DFT results

Task: estimate the DFT (PBE) result for tetragonal BiY2O2 (I4/mmm, tetragonal).
Answer: cell volume 205.2 Å³ and number of formula units Z 2

Task: estimate the DFT (r2SCAN) result for cubic Ga5Y3O12 (Ia-3d, cubic).
Answer: cell volume (160 atoms) 1853 Å³

Q: What does r2SCAN+rVV10 give for trigonal PtS2 (P-3m1, trigonal) (remark: doubtful: it relaxed to a cell whose proportions differ from the given one's by over 8%)?
A: The cell volume (Z = 1) is 56.00 Å³.

Q: What does SevenNet-0 (machine-learned potential) give for orthorhombic Al2In3AsSb4 (Imm2, orthorhombic)?
A: The cell volume is 647.3 Å³ and the number of formula units Z is 2.

Task: estimate the DFT (r2SCAN) result for tetragonal In4IrCu (P4/mmm, tetragonal).
Answer: cell volume 126.7 Å³ and number of atoms in the cell 6

Q: What does DFT (PBE) give for CuPt-ordered Ga2AsSb (R3m)?
A: The cell volume (hexagonal axes) is 323.6 Å³ and the number of atoms in the cell is 12.

Q: What does PET-MAD (a learned potential that was trained on r2SCAN), at its own relaxed structure and not DFT's give for AlB2-type LuB2 (P6/mmm, hexagonal)?
A: The cell volume (Z = 1) is 33.09 Å³.

Q: What does SevenNet-l3i5 (machine-learned potential) give for monoclinic TiZr2HfN4 (C2, monoclinic)?
A: The cell volume (32 atoms) is 370.1 Å³ and the volume per atom is 11.57 Å³.

Task: estimate the DFT (r2SCAN) result for orthorhombic Hg2Cd3Se5 (Imm2, orthorhombic).
Answer: cell volume 584.3 Å³, number of formula units Z 2 and volume per atom 29.22 Å³

Task: estimate the PET-OMat-S (machine-learned potential) result for orthorhombic Cd2CaSSe2 (Imm2, orthorhombic).
Answer: cell volume 365.1 Å³, number of formula units Z 2 and volume per atom 30.42 Å³

Task: estimate the MACE-MPA-0 (machine-learned potential) result for hexagonal Ir6NbGe6 (P6/mmm, hexagonal).
Answer: cell volume 205.4 Å³ and number of atoms in the cell 13

Task: estimate the DFT (PBEsol) result for tetragonal Al3Co4Ti (P4/mmm, tetragonal).
Answer: cell volume (8 atoms) 92.77 Å³

Q: What does EAM (force field) give for cubic PdAuTi6 (Pm-3, cubic)?
A: The cell volume (Z = 1) is 143.9 Å³ and the volume per atom is 17.98 Å³.

Task: estimate the PET-MAD-S 1.6 (machine-learned potential) result for rhombohedral CsClF6 (R-3m, rhombohedral).
Answer: cell volume (hexagonal axes) 420.0 Å³, number of atoms in the cell 24 and volume per atom 17.50 Å³

Task: estimate the EAM (force field) result for orthorhombic AuPd4W (Pmmm, orthorhombic).
Answer: cell volume 94.54 Å³ and number of atoms in the cell 6

Q: What does MACE-MPA-0 (machine-learned potential) give for monoclinic Ag4SiGeO6 (Cm, monoclinic)?
A: The cell volume is 346.3 Å³, the number of atoms in the cell is 24 and the volume per atom is 14.43 Å³.

Q: What does GFN1-xTB (tight binding) give for trigonal Mo2W2S7Se (P3m1, trigonal) (remark: doubtful: it relaxed to a cell whose proportions differ from the given one's by over 8%)?
A: The cell volume is 210.1 Å³ and the number of formula units Z is 1.

Q: What does SevenNet-0 (machine-learned potential) give for rhombohedral AlYO3 (R-3c, rhombohedral)?
A: The cell volume (hexagonal axes) is 312.3 Å³, the number of formula units Z is 6 and the volume per atom is 10.41 Å³.

Q: What does rVV10 give for triclinic C9H6FeO8 (P-1, triclinic)?
A: The cell volume (48 atoms) is 550.1 Å³ and the volume per atom is 11.46 Å³.

Q: What does hybrid DFT (HSE06) give for orthorhombic Ti4Bi4SrO15 (Cmcm, orthorhombic)?
A: The cell volume (96 atoms) is 1198 Å³.

Q: What does DFT (LDA) give for tetragonal MgBa2S2I2 (I4/mmm, tetragonal)?
A: The cell volume (14 atoms) is 415.2 Å³.

Task: estimate the DFT (r2SCAN) result for δ-PbRbI3.
Answer: cell volume 886.6 Å³ and number of formula units Z 4

Task: estimate the DFT (PBEsol) result for orthorhombic CdSSe4 (Pmn2_1, orthorhombic).
Answer: cell volume (Z = 2) 391.6 Å³ and volume per atom 32.63 Å³

Q: What does DFT (PBEsol) give for hexagonal ReTaSi (P-62m, hexagonal)?
A: The cell volume (Z = 3) is 131.4 Å³.